Simulation summary

r2SCAN meta-GGA run on Sr2PdAgAl4 (Amm2) finished: reflectance (450 nm) = 48 %, reflectance (550 nm) = 43 %, reflectance (633 nm) = 48 %, reflectance (650 nm) = 50 %
r²SCAN shifted to the HSE06 gap + SOC run on WMoTe2Se2 (P3m1) finished: refractive index at 589 nm (across c) = 4.72, refractive index at 589 nm (along c) = 3.70
r2SCAN meta-GGA run on KSrZnF6 (Imma) finished: mean electron mass = 13.00 electron masses
HSE06 hybrid DFT run on titanous chloride (TiCl3) (C2/c) finished: calculated least direct gap = 2.57 eV
OFR2 run on BaSrRu2O6 (Imm2) finished: calculated band gap = 0.00 eV
r2SCAN meta-GGA run on CoPd12Cu3 (P4/mmm) finished: nearest neighbours (Co–Pd) = 2.71 Å, nearest neighbours (Pd–Cu) = 2.71 Å, nearest neighbours (Pd–Pd) = 2.71 Å
r²SCAN + SOC run on germanium-III, hole carriers (remark: The undoped crystal's own electrons and holes change the coefficient by 10 μV/K or more up to 10¹⁸ per cm³ at 600 K and up to 10¹⁹ at 900 K, and the second set's often at heavier doping and lower temperature too. Those values hang on the gap, and on giving electrons and holes the same relaxation time. r2SCAN usually makes a gap too narrow. HSE06 gives these bands a gap of 0.93 eV) finished: Seebeck coefficient at 300 K (doping 1e+18 per cm³) = 534 μV/K, Seebeck coefficient at 300 K (doping 1e+19 per cm³) = 337 μV/K, Seebeck coefficient at 300 K (doping 1e+20 per cm³) = 156 μV/K, Seebeck coefficient at 300 K (doping 1e+21 per cm³) = 51 μV/K
r²SCAN with HSE06 band edges run on CdBeSe2 (Pna21), interstitial Cd finished: emission width at 300 K (hole capture at charge +1) = 0.35 eV
r2SCAN meta-GGA run on Na2RhP2 (P4/mbm) finished: colour CIELAB (L*) = 61, colour CIELAB (a*) = -1, colour CIELAB (b*) = 0.00, colour CIELAB (C*) = 1
r2SCAN meta-GGA run on ZrPO4 (Cm), temp. 300 K finished: median free path (heat carriers) = 34 nm, median speed (heat carriers) = 3.3 km/s, median lifetime (heat carriers) = 8.2 ps
r²SCAN+U run on MgFeP2O7 (P-1), at 600 K finished: lattice thermal conductivity within one 100 nm grain (a) = 2.9 W/(m K), lattice thermal conductivity within one 100 nm grain (b) = 2.1 W/(m K), lattice thermal conductivity within one 100 nm grain (c) = 2.4 W/(m K)
r²SCAN+U run on BaLuCuFeO5 (P4mm) finished: energy above hull = 2 meV/atom, density = 7.43 g/cm³
r²SCAN+D3(BJ) run on Bi5SbTe9 (P3m1) finished: lattice constant a = 4.374 Å, lattice constant c = 31.29 Å
r²SCAN+rVV10 run on CoNi2InSb(11-20) slab (P-6m2), 8.2 Å slab finished: net moment = 0.32 μB per atom
WC run on NaSnGaF6 (P312), neutral F interstitial, 27-atom cell, from the pure elements (remark: doubtful: it includes the strain energy of another functional's geometry) finished: defect formation energy = -0.81 eV
r²SCAN+U+rVV10 run on CrSn2F6 (P-1) finished: electron mass (at 12° from [1−11]) = 0.89 m_e, electron mass (at 22° from the normal to the ac plane) = 1.3 m_e, electron mass (at 20° from [10−1]) = 2.5 m_e
r2SCAN meta-GGA run on MoMn2C (Pnma) finished: bulk modulus = 178 GPa
r2SCAN meta-GGA run on kieserite-type ZnSeO4·H2O finished: electronic permittivity = 2.94, ionic permittivity = 4.63, refractive index = 1.72, birefringence = 0.100, reflectance below the gap = 0.069, electronic polarisability = 9.04 Å³ per formula unit
DFT (PBEsol) run on Cs2Sr2PBi (P4mm), biaxially strained by +3% in the (100) plane (remark: without LO-TO splitting) finished: top optical phonon = 185 cm⁻¹
r2SCAN meta-GGA run on Pt2TiSi (Cmcm) finished: resistivity times mean free path along worst axis = 27.7 ×10⁻¹⁶ Ω m²
DFT (PBEsol) run on CsYBiH (P3m1) finished: elastic constant C33 = 14.20 GPa, elastic constant C44 = 8.22 GPa, Poisson's ratio (Hill average) = 0.341, longitudinal speed of sound in a polycrystal = 2.181 km/s, transverse speed of sound in a polycrystal = 1.072 km/s, elastic Debye temperature = 107.6 K
r²SCAN+U+rVV10 run on K3Na8Fe(NO3)2(SO4)6·6H2O (R-3) finished: energy above hull = 0.0 meV/atom, density = 2.35 g/cm³ [measured: density = 2.287 g/cm³ (ungemachite, measured specific gravity)]
r2SCAN meta-GGA run on MnFe3P2 (Pm) finished: states at the Fermi level = 0.46 per eV per atom
r2SCAN meta-GGA run on CeIr2Sn2 (P4/nmm), 193Ir nuclear gamma resonance (NGR) spectrum finished: mean isomer shift against Ir metal = -0.23 mm/s